formula; symmetry; lab value; theory; remark; result
C12H8FeN2; P21/m; -; r²SCAN+rVV10; -; "convex hull distance ΔE_hull 291 meV atom⁻¹; cohesive energy of the solid 5.33 eV/atom; mass per unit volume 1.73 g/cc"
C8H20N2NiO6; P21/c, #14; -; r²SCAN+rVV10; -; "convex hull distance ΔE_hull 96 meV atom⁻¹; cohesive energy of the solid 4.31 eV/atom; mass per unit volume 1.67 g/cc"
C10H14B2Cl4N2O4Pt; P-1; -; r²SCAN+rVV10; -; "convex hull distance ΔE_hull 191 meV atom⁻¹; cohesive energy of the solid 4.76 eV/atom; mass per unit volume 2.37 g/cc; formation enthalpy with spin-orbit coupling -0.572 eV/atom"
FrPdH; Cmcm; -; r²SCAN+rVV10; -; "convex hull distance ΔE_hull 0.0 meV atom⁻¹; mass per unit volume 6.90 g/cc; formation enthalpy with spin-orbit coupling -0.255 eV/atom"
Al2InRbBr8; R-3, #148; -; r²SCAN+rVV10; -; "convex hull distance ΔE_hull 8 meV atom⁻¹; cohesive energy of the solid 3.25 eV/atom; mass per unit volume 3.65 g/cc"
Sm3OSF5; Pm, #6; -; DFT-r2SCAN; 4f levels left out; "convex hull distance ΔE_hull 0.0 meV atom⁻¹; mass per unit volume 6.62 g/cc"
C22H12Cl2; P21/c, #14; -; r²SCAN+rVV10; -; "convex hull distance ΔE_hull 174 meV atom⁻¹; cohesive energy of the solid 5.55 eV/atom; mass per unit volume 1.58 g/cc"
Ba2Po3; P-1, #2; -; r²SCAN+rVV10; -; "convex hull distance ΔE_hull 73 meV atom⁻¹; cohesive energy of the solid 3.78 eV/atom; mass per unit volume 6.77 g/cc; formation enthalpy with spin-orbit coupling -1.332 eV/atom"
AuLa2Te; R-3m, #166; -; r²SCAN+rVV10; -; "convex hull distance ΔE_hull 83 meV atom⁻¹; cohesive energy of the solid 4.97 eV/atom; mass per unit volume 7.80 g/cc; formation enthalpy with spin-orbit coupling -1.289 eV/atom"
Al2Ca2SiO7; P21, #4; Al2Ca2SiO7 (gehlenite, P-421m): density 3.04 g/cm³ (from specific gravity); DFT-r2SCAN; -; "convex hull distance ΔE_hull 0.0 meV atom⁻¹; cohesive energy of the solid 6.31 eV/atom; mass per unit volume 3.06 g/cc"
BaCu2(AsO4)2; P-1; -; DFT-r2SCAN; -; "convex hull distance ΔE_hull 33 meV atom⁻¹; cohesive energy of the solid 4.49 eV/atom; mass per unit volume 4.68 g/cc"
Cs3AtCl2; P-3m1, #164; -; r²SCAN+rVV10; -; "convex hull distance ΔE_hull 51 meV atom⁻¹; mass per unit volume 4.02 g/cc; formation enthalpy with spin-orbit coupling -2.011 eV/atom"
C18H14N2O3; P-1, #2; -; r²SCAN+rVV10; -; "convex hull distance ΔE_hull 240 meV atom⁻¹; cohesive energy of the solid 5.24 eV/atom; mass per unit volume 1.51 g/cc"
CrTlCsO4; P21/m, #11; -; DFT-r2SCAN; -; "convex hull distance ΔE_hull 6 meV atom⁻¹; cohesive energy of the solid 4.37 eV/atom; mass per unit volume 5.47 g/cc; formation enthalpy with spin-orbit coupling -1.824 eV/atom"
PuHgCuO5; C2/c, #15; -; r²SCAN+U; -; "convex hull distance ΔE_hull 84 meV atom⁻¹; mass per unit volume 8.08 g/cc; formation enthalpy with spin-orbit coupling -1.674 eV/atom"
C5H10ErNO8; P21, #4; -; r²SCAN+rVV10; 4f levels left out; "convex hull distance ΔE_hull 120 meV atom⁻¹; mass per unit volume 2.87 g/cc"